Simulation summary

Formula  Symmetry  Theory  Result
monoclinic ScTe<sub>3</sub>Zr  C2/m, monoclinic  r2SCAN+rVV10  d<sub>NN</sub>(Zr–Te) 2.88 Å; d<sub>NN</sub>(Sc–Te) 2.89 Å
orthorhombic In<sub>4</sub>NiRuSr<sub>2</sub>  Amm2, orthorhombic  r2SCAN  d<sub>NN</sub>(Ni–In) 2.71 Å; d<sub>NN</sub>(Ru–In) 2.77 Å; d<sub>NN</sub>(Sr–Ni) 3.06 Å; d<sub>NN</sub>(Sr–Ru) 3.08 Å
orthorhombic F<sub>8</sub>FeNa<sub>6</sub>  Immm, orthorhombic  r2SCAN+U  d<sub>NN</sub>(Fe–F) 2.06 Å; d<sub>NN</sub>(Na–F) 2.30 Å
triclinic C<sub>16</sub>H<sub>14</sub>N<sub>4</sub>O<sub>4</sub>  P-1, triclinic  r2SCAN+rVV10  d<sub>NN</sub>(H–N) 1.01 Å; d<sub>NN</sub>(C–H) 1.08 Å; d<sub>NN</sub>(O–N) 1.23 Å; d<sub>NN</sub>(C–N) 1.31 Å; d<sub>NN</sub>(C–O) 1.36 Å; C–C nearest-neighbor distance 1.37 Å